DFT results

At the PBEsol+DMFT level, Co4Fe3Ni (space group P-4m2) (at p = 6 GPa) shows a linear specific heat coefficient γ of 107.76 mJ/(mol K²).
At the PBEsol+DMFT level, L12 TiAl3 (under uniaxial strain of -2% in the [110] direction) shows a linear specific heat coefficient γ of 5.880 mJ/(mol K²).
At the DFT-r2SCAN level, MnRh2Cu (space group P4/mmm) shows an E_hull of 70 meV/atom, an E_coh of 4.65 eV atom⁻¹, a total DOS at the Fermi energy of 1.06 per eV per atom, an unenhanced Sommerfeld coefficient γ of 10.00 mJ/(mol K²) and a volumetric mass density of 10.23 g/cm3.
At the DFT-r2SCAN level, TiNiZn3 (space group Pm-3m) shows an E_hull of 19 meV/atom, an E_coh of 3.02 eV atom⁻¹, a total DOS at the Fermi energy of 0.39 per eV per atom, an unenhanced Sommerfeld coefficient γ of 4.55 mJ/(mol K²) and a volumetric mass density of 7.36 g/cm3.
At the PBEsol+DMFT level, ZnVN2 (space group R-3m) (lattice fixed to that of MgVN2) shows a linear specific heat coefficient γ of 9.540 mJ/(mol K²).
According to DFT-r2SCAN, Sc2MgAg (space group P4/mmm) has an E_hull of 19 meV/atom, an E_coh of 3.30 eV atom⁻¹, a total DOS at the Fermi energy of 0.42 per eV per atom, an unenhanced Sommerfeld coefficient γ of 3.96 mJ/(mol K²) and a volumetric mass density of 4.36 g/cm3.
At the DFT-r2SCAN level, Hf2TiPd9 (space group P4/mmm) shows an E_hull of 12 meV/atom, an E_coh of 5.32 eV atom⁻¹, a total DOS at the Fermi energy of 0.16 per eV per atom, an unenhanced Sommerfeld coefficient γ of 4.7 mJ/(mol K²), a volumetric mass density of 12.21 g/cm3 and a DFT+SOC formation energy of -0.794 eV atom⁻¹.
At the PBEsol+DMFT level, Mn2Ga2Si (space group P-3m1) shows a linear specific heat coefficient γ of 81.85 mJ/(mol K²).
According to DFT-r2SCAN, amorphous Fe66B18Hf16 (remark: a learned potential made the glass) has a phonon contribution to the entropy at 300 K of 3.33 k_B per atom and a vibrational zero-point energy of 45.1 meV/atom.
According to DFT-r2SCAN, Ba3Co4Sn16 (space group I4/mmm) has an E_hull of 104 meV/atom, an E_coh of 3.52 eV atom⁻¹, a total DOS at the Fermi energy of 0.52 per eV per atom, an unenhanced Sommerfeld coefficient γ of 28.3 mJ/(mol K²), a volumetric mass density of 7.04 g/cm3 and a DFT+SOC formation energy of -0.169 eV atom⁻¹.
As measured, Be (P63/mmc) has a linear thermal expansion coefficient of 12 10⁻⁶/K (fibre), a Grüneisen parameter of 1.18 (from cV/beta extrapolated to 0 K), a heat capacity of 16.4 J/(mol K) (hcp, 298 K) and a standard entropy of 9.44 J/(mol K) (alpha (hcp), 298.15 K). According to DFT-PBEsol, Be (space group P6_3/mmc) has a mean linear thermal expansivity at 300 K of 9.947 ppm/°C, a macroscopic Grüneisen parameter at 300 K of 1.130, a Cp at 300 K of 15.69 J/(mol K) and an entropy at 298.15 K of 8.759 J/(mol K).
According to a learned potential, harmonic, on a structure that the potential relaxed and DFT didn't, NaLi7Be4F16 (space group Pm) (element: Li) has an upper-to-lower edge frequency ratio of the lowest phonon band gap (machine-learning potential, 1 if no gap) of 1.04, a zero-point energy from a machine-learned potential of 69.8 meV/atom, a MLIP vibrational entropy S_vib at 298 K of 535 J/(mol K) and a Li-projected average phonon frequency ⟨ω⟩ (ML potential) of 336 cm⁻¹.
According to DFT-r2SCAN, Ti5ZnGa3 (space group P63/mcm) has an E_hull of 15 meV/atom, an E_coh of 4.17 eV atom⁻¹, a total DOS at the Fermi energy of 0.66 per eV per atom, an unenhanced Sommerfeld coefficient γ of 13.95 mJ/(mol K²) and a volumetric mass density of 6.01 g/cm3.
At the DFT-r2SCAN level, Ta3Al3C (space group Fd-3m) shows a heat capacity at constant volume (50 K) of 30.8 J/(mol K), a heat capacity at constant volume (100 K) of 75.6 J/(mol K), a heat capacity at constant volume (200 K) of 123.9 J/(mol K), a heat capacity at constant volume (298 K) of 145.6 J/(mol K), a heat capacity at constant volume (600 K) of 165.9 J/(mol K) and a heat capacity at constant volume (1000 K) of 171.5 J/(mol K).
At the DFT-r2SCAN level, Hf3TaC2As2 (space group P3m1) shows an E_hull of 31 meV/atom, an E_coh of 7.01 eV atom⁻¹, a total DOS at the Fermi energy of 0.39 per eV per atom, an unenhanced Sommerfeld coefficient γ of 7.36 mJ/(mol K²), a volumetric mass density of 12.05 g/cm3 and a DFT+SOC formation energy of -1.009 eV atom⁻¹.
According to DFT-r2SCAN, Y7Rh3 (space group P6_3mc) has an E_hull of 6 meV/atom, an E_coh of 5.12 eV atom⁻¹, a total DOS at the Fermi energy of 0.62 per eV per atom, an unenhanced Sommerfeld coefficient γ of 14.5 mJ/(mol K²) and a volumetric mass density of 5.94 g/cm3.
According to PBEsol+DMFT, W3Cr (space group Cmmm) has a linear specific heat coefficient γ of 6.208 mJ/(mol K²).
According to DFT-r2SCAN, Ca3PdSn3 (space group C2/m) has an E_hull of 0.0 meV/atom, an E_coh of 3.67 eV atom⁻¹, a total DOS at the Fermi energy of 0.29 per eV per atom, an unenhanced Sommerfeld coefficient γ of 4.83 mJ/(mol K²), a volumetric mass density of 5.11 g/cm3 and a DFT+SOC formation energy of -0.795 eV atom⁻¹.
At the DFT-r2SCAN level, FePa4O10 (space group I4/m) shows an E_hull of 79 meV/atom, an E_coh of 7.42 eV atom⁻¹, a total DOS at the Fermi energy of 0.54 per eV per atom, an unenhanced Sommerfeld coefficient γ of 19.1 mJ/(mol K²), a volumetric mass density of 9.79 g/cm3 and a DFT+SOC formation energy of -3.538 eV atom⁻¹.
At the PBEsol+DMFT level, a slab model of the (100) surface of CrRh8 (approximately 8 Å thick, {110} in cubic notation) shows a linear specific heat coefficient γ of 34.101 mJ/(mol K²).
At the DFT-r2SCAN level, In5P3As2 (space group I-4m2) shows a frequency of the lowest Γ-point optical mode (negative values denote imaginary frequencies) of 46.56 cm⁻¹, a mean linear thermal expansivity at 300 K of 4.463 ppm/°C, a macroscopic Grüneisen parameter at 300 K of 0.597, a Cp at 300 K of 231.2 J/(mol K) and an entropy at 298.15 K of 350.3 J/(mol K).
At the PBEsol+DMFT level, a slab model of the (100) surface of Ir2CoZn (thickness: approx. 9 Å) shows a linear specific heat coefficient γ of 21.264 mJ/(mol K²).
At the DFT-r2SCAN level, La6CS5 (space group C2/m) shows an E_hull of 0.0 meV/atom, an E_coh of 5.92 eV atom⁻¹, a total DOS at the Fermi energy of 0.42 per eV per atom, an unenhanced Sommerfeld coefficient γ of 11.8 mJ/(mol K²) and a volumetric mass density of 5.58 g/cm3.
According to PBEsol+DMFT, TiFe4Al8 (space group I4/mmm) (at p = 5 GPa) has a linear specific heat coefficient γ of 138.1 mJ/(mol K²).
According to DFT-r2SCAN, Y2IrAg (space group P4/mmm) has an E_hull of 22 meV/atom, an E_coh of 5.18 eV atom⁻¹, a total DOS at the Fermi energy of 0.59 per eV per atom, an unenhanced Sommerfeld coefficient γ of 5.60 mJ/(mol K²), a volumetric mass density of 9.06 g/cm3 and a DFT+SOC formation energy of -0.611 eV atom⁻¹.
At the DFT-r2SCAN level, Rh3Pt8Cu2 (space group P-1) shows an E_hull of 49 meV/atom, an E_coh of 5.40 eV atom⁻¹, a total DOS at the Fermi energy of 1.40 per eV per atom, an unenhanced Sommerfeld coefficient γ of 43.0 mJ/(mol K²), a volumetric mass density of 17.68 g/cm3 and a DFT+SOC formation energy of -0.049 eV atom⁻¹.
According to DFT-r2SCAN, Pd8Bi2Se (space group Immm) has an E_hull of 64 meV/atom, an E_coh of 3.82 eV atom⁻¹, a total DOS at the Fermi energy of 0.53 per eV per atom, an unenhanced Sommerfeld coefficient γ of 13.8 mJ/(mol K²), a volumetric mass density of 11.6 g/cm3 and a DFT+SOC formation energy of -0.147 eV atom⁻¹.
According to DFT-r2SCAN, Ta2Nb (space group I4/mmm) has an E_hull of 8 meV/atom, an E_coh of 7.45 eV atom⁻¹, a total DOS at the Fermi energy of 1.30 per eV per atom, an unenhanced Sommerfeld coefficient γ of 9.21 mJ/(mol K²), a volumetric mass density of 13.96 g/cm3 and a DFT+SOC formation energy of -0.002 eV atom⁻¹.
At the DFT-r2SCAN level, Ni2AgGa2 (space group P4/mbm) shows an E_hull of 91 meV/atom, an E_coh of 3.80 eV atom⁻¹, a total DOS at the Fermi energy of 0.44 per eV per atom, an unenhanced Sommerfeld coefficient γ of 5.15 mJ/(mol K²) and a volumetric mass density of 9.13 g/cm3.
At the DFT-r2SCAN level, Ba2Pd5Au5 (space group Pmmm) shows an E_hull of 0.0 meV/atom, an E_coh of 4.03 eV atom⁻¹, a total DOS at the Fermi energy of 0.23 per eV per atom, an unenhanced Sommerfeld coefficient γ of 6.6 mJ/(mol K²), a volumetric mass density of 11.93 g/cm3 and a DFT+SOC formation energy of -0.553 eV atom⁻¹.
At the PBEsol+DMFT level, K4HfTi3S8 (space group R-3m) shows a linear specific heat coefficient γ of 50.10 mJ/(mol K²).
At the DFT-r2SCAN level, Y8Pd2Pt (space group C2/m) shows an E_hull of 63 meV/atom, an E_coh of 4.82 eV atom⁻¹, a total DOS at the Fermi energy of 0.90 per eV per atom, an unenhanced Sommerfeld coefficient γ of 23.2 mJ/(mol K²), a volumetric mass density of 6.37 g/cm3 and a DFT+SOC formation energy of -0.556 eV atom⁻¹.